Calculated properties

Li4GeSe4 [Cmcm]
functional: r2SCAN meta-GGA
electron DOS effective mass: 1.1 m₀
effective conduction band density of states (300 K): 2.9e+19 per cm³
energy difference between the first and second conduction bands: 0.82 eV
m_h: 1.3 m₀
hole DOS effective mass: 1.7 m₀
effective density of states in the valence band at 300 K: 5.5e+19 per cm³